Simulation summary

Within r²SCAN, rhombohedral lithium niobite in R3m is found to have an rms displacement of Li along c at 298 K of 0.097 Å, a root-mean-square displacement of lithium perpendicular to the c axis at 298 K of 0.130 Å, an rms displacement of Nb along c at 298 K of 0.053 Å, a root-mean-square displacement of niobium perpendicular to the c axis at 298 K of 0.045 Å, an rms displacement of O along c at 298 K of 0.066 Å and a root-mean-square displacement of oxygen perpendicular to the c axis at 298 K of 0.065 Å. ErSeI in Pmmn was studied in r²SCAN+rVV10, where its rms displacement of Er along the a axis at 298 K equals 0.096 Å, its rms displacement of Er along the b axis at 298 K equals 0.089 Å, its rms displacement of Er along c at 298 K equals 0.133 Å, its rms displacement of Se along the a axis at 298 K equals 0.105 Å, its rms displacement of Se along the b axis at 298 K equals 0.079 Å and its rms displacement of Se along c at 298 K equals 0.133 Å. Within r²SCAN, BaSr4O5 in C2/m is found to have an rms displacement of Ba along the a axis at 298 K of 0.085 Å, an rms displacement of Ba along the b axis at 298 K of 0.085 Å, an rms displacement of Ba along c at 298 K of 0.084 Å, an rms displacement of Sr along the a axis at 298 K of 0.080 Å, an rms displacement of Sr along the b axis at 298 K of 0.080 Å and an rms displacement of Sr along c at 298 K of 0.081 Å. TlZr2(PO4)3 in R-3c was studied in r²SCAN, where its rms displacement of Tl along c at 298 K equals 0.108 Å, its root-mean-square displacement of thallium perpendicular to the c axis at 298 K equals 0.236 Å, its rms displacement of Zr along c at 298 K equals 0.061 Å, its root-mean-square displacement of zirconium perpendicular to the c axis at 298 K equals 0.069 Å, its rms displacement of P along c at 298 K equals 0.072 Å and its root-mean-square displacement of phosphorus perpendicular to the c axis at 298 K equals 0.074 Å. hexagonal CsNiI3 in P63/mmc was studied in r²SCAN+U+rVV10, where its rms displacement of Cs along c at 298 K equals 0.210 Å, its root-mean-square displacement of cesium perpendicular to the c axis at 298 K equals 0.174 Å, its rms displacement of Ni along c at 298 K equals 0.144 Å, its root-mean-square displacement of nickel perpendicular to the c axis at 298 K equals 0.135 Å, its rms displacement of I along c at 298 K equals 0.157 Å and its root-mean-square displacement of iodine perpendicular to the c axis at 298 K equals 0.145 Å. Within r²SCAN, monoclinic KPr(SeO4)2 in P21/c is found to have an rms displacement of K along the a axis at 298 K of 0.129 Å, an rms displacement of K along the b axis at 298 K of 0.133 Å, an rms displacement of K along c at 298 K of 0.135 Å, an rms displacement of Pr along the a axis at 298 K of 0.092 Å, an rms displacement of Pr along the b axis at 298 K of 0.078 Å and an rms displacement of Pr along c at 298 K of 0.078 Å. Within r²SCAN+rVV10, rhombohedral BaSrTe2 in R-3m is found to have an rms displacement of Ba along c at 298 K of 0.113 Å, a root-mean-square displacement of barium perpendicular to the c axis at 298 K of 0.110 Å, an rms displacement of Sr along c at 298 K of 0.111 Å, a root-mean-square displacement of strontium perpendicular to the c axis at 298 K of 0.113 Å, an rms displacement of Te along c at 298 K of 0.110 Å and a root-mean-square displacement of tellurium perpendicular to the c axis at 298 K of 0.110 Å. trigonal NaMn(SCN)3·3H2O in P-3 was studied in r²SCAN+rVV10, where its rms displacement of Na along c at 298 K equals 0.142 Å, its root-mean-square displacement of sodium perpendicular to the c axis at 298 K equals 0.206 Å, its rms displacement of Mn along c at 298 K equals 0.160 Å, its root-mean-square displacement of manganese perpendicular to the c axis at 298 K equals 0.143 Å, its rms displacement of C along c at 298 K equals 0.157 Å and its root-mean-square displacement of carbon perpendicular to the c axis at 298 K equals 0.146 Å. Within r²SCAN, monoclinic Cu2Al2SeS3 in C2 is found to have an rms displacement of Cu along the a axis at 298 K of 0.122 Å, an rms displacement of Cu along the b axis at 298 K of 0.123 Å, an rms displacement of Cu along c at 298 K of 0.121 Å, an rms displacement of Al along the a axis at 298 K of 0.089 Å, an rms displacement of Al along the b axis at 298 K of 0.090 Å and an rms displacement of Al along c at 298 K of 0.091 Å. Within r²SCAN, filled Re3B-type V3PN is found to have an rms displacement of V along the a axis at 298 K of 0.065 Å, an rms displacement of V along the b axis at 298 K of 0.074 Å, an rms displacement of V along c at 298 K of 0.058 Å, an rms displacement of P along the a axis at 298 K of 0.057 Å, an rms displacement of P along the b axis at 298 K of 0.068 Å and an rms displacement of P along c at 298 K of 0.062 Å. tetragonal lanthanum copper oxyselenide in P4/nmm was studied in r²SCAN, where its rms displacement of Se along c at 298 K equals 0.104 Å and its root-mean-square displacement of selenium perpendicular to the c axis at 298 K equals 0.101 Å. Within r²SCAN, alpha-CsHF2 in I4/mcm is found to have an rms displacement of Cs along c at 298 K of 0.152 Å, a root-mean-square displacement of cesium perpendicular to the c axis at 298 K of 0.181 Å, an rms displacement of H along c at 298 K of 0.193 Å, a root-mean-square displacement of hydrogen perpendicular to the c axis at 298 K of 0.197 Å, an rms displacement of F along c at 298 K of 0.224 Å and a root-mean-square displacement of fluorine perpendicular to the c axis at 298 K of 0.188 Å. tetragonal ThPd2Si2 in I4/mmm was studied in r²SCAN, where its rms displacement of Th along c at 298 K equals 0.071 Å, its root-mean-square displacement of thorium perpendicular to the c axis at 298 K equals 0.069 Å, its rms displacement of Pd along c at 298 K equals 0.086 Å, its root-mean-square displacement of palladium perpendicular to the c axis at 298 K equals 0.086 Å, its rms displacement of Si along c at 298 K equals 0.075 Å and its root-mean-square displacement of silicon perpendicular to the c axis at 298 K equals 0.078 Å. Within r²SCAN, D022 NbPd3 is found to have an rms displacement of Nb along c at 298 K of 0.065 Å, a root-mean-square displacement of niobium perpendicular to the c axis at 298 K of 0.064 Å, an rms displacement of Pd along c at 298 K of 0.067 Å and a root-mean-square displacement of palladium perpendicular to the c axis at 298 K of 0.066 Å. Within r²SCAN, monoclinic Cs2Cu3TiF12 in P21/c is found to have an rms displacement of Cs along the a axis at 298 K of 0.188 Å, an rms displacement of Cs along the b axis at 298 K of 0.159 Å, an rms displacement of Cs along c at 298 K of 0.153 Å, an rms displacement of Cu along the a axis at 298 K of 0.114 Å, an rms displacement of Cu along the b axis at 298 K of 0.093 Å and an rms displacement of Cu along c at 298 K of 0.092 Å. Na2PdP2O7 in C2/c was studied in r²SCAN, where its rms displacement of Na along the a axis at 298 K equals 0.133 Å, its rms displacement of Na along the b axis at 298 K equals 0.110 Å, its rms displacement of Na along c at 298 K equals 0.115 Å, its rms displacement of Pd along the a axis at 298 K equals 0.090 Å, its rms displacement of Pd along the b axis at 298 K equals 0.097 Å and its rms displacement of Pd along c at 298 K equals 0.096 Å. Within r²SCAN, monoclinic AgAlGe2O6 in C2/c is found to have an rms displacement of Ge along the a axis at 298 K of 0.084 Å, an rms displacement of Ge along the b axis at 298 K of 0.093 Å, an rms displacement of Ge along c at 298 K of 0.084 Å, an rms displacement of O along the a axis at 298 K of 0.115 Å, an rms displacement of O along the b axis at 298 K of 0.122 Å and an rms displacement of O along c at 298 K of 0.113 Å. monoclinic Cu2MgSiTe3S in Cm was studied in r²SCAN+rVV10, where its rms displacement of Si along the a axis at 298 K equals 0.101 Å, its rms displacement of Si along the b axis at 298 K equals 0.099 Å, its rms displacement of Si along c at 298 K equals 0.097 Å, its rms displacement of Te along the a axis at 298 K equals 0.107 Å, its rms displacement of Te along the b axis at 298 K equals 0.104 Å and its rms displacement of Te along c at 298 K equals 0.109 Å. monoclinic Ba2SiSe4 in P21/m was studied in r²SCAN+rVV10, where its rms displacement of Ba along the a axis at 298 K equals 0.124 Å, its rms displacement of Ba along the b axis at 298 K equals 0.132 Å, its rms displacement of Ba along c at 298 K equals 0.108 Å, its rms displacement of Si along the a axis at 298 K equals 0.106 Å, its rms displacement of Si along the b axis at 298 K equals 0.104 Å and its rms displacement of Si along c at 298 K equals 0.103 Å. Within r²SCAN+U, tetragonal Mg6NiMnO8 in P4/mmm is found to have an rms displacement of Mg along c at 298 K of 0.065 Å, a root-mean-square displacement of magnesium perpendicular to the c axis at 298 K of 0.066 Å, an rms displacement of Ni along c at 298 K of 0.060 Å, a root-mean-square displacement of nickel perpendicular to the c axis at 298 K of 0.061 Å, an rms displacement of Mn along c at 298 K of 0.066 Å and a root-mean-square displacement of manganese perpendicular to the c axis at 298 K of 0.062 Å. Within r²SCAN, VFeP in Pnma is found to have an rms displacement of P along the a axis at 298 K of 0.057 Å, an rms displacement of P along the b axis at 298 K of 0.055 Å and an rms displacement of P along c at 298 K of 0.058 Å. Within r²SCAN+rVV10, γ′-gallium(II) selenide is found to have an rms displacement of Ga along c at 298 K of 0.117 Å, a root-mean-square displacement of gallium perpendicular to the c axis at 298 K of 0.103 Å, an rms displacement of Se along c at 298 K of 0.120 Å and a root-mean-square displacement of selenium perpendicular to the c axis at 298 K of 0.096 Å. hexagonal Cs3B6H12Se4Br in P63mc was studied in r²SCAN, where its rms displacement of Cs along c at 298 K equals 0.164 Å, its root-mean-square displacement of cesium perpendicular to the c axis at 298 K equals 0.186 Å, its rms displacement of B along c at 298 K equals 0.157 Å, its root-mean-square displacement of boron perpendicular to the c axis at 298 K equals 0.162 Å, its rms displacement of H along c at 298 K equals 0.222 Å and its root-mean-square displacement of hydrogen perpendicular to the c axis at 298 K equals 0.226 Å. MnScInS4 in Imma was studied in r²SCAN, where its rms displacement of Mn along the a axis at 298 K equals 0.116 Å, its rms displacement of Mn along the b axis at 298 K equals 0.121 Å, its rms displacement of Mn along c at 298 K equals 0.128 Å, its rms displacement of Sc along the a axis at 298 K equals 0.104 Å, its rms displacement of Sc along the b axis at 298 K equals 0.097 Å and its rms displacement of Sc along c at 298 K equals 0.105 Å.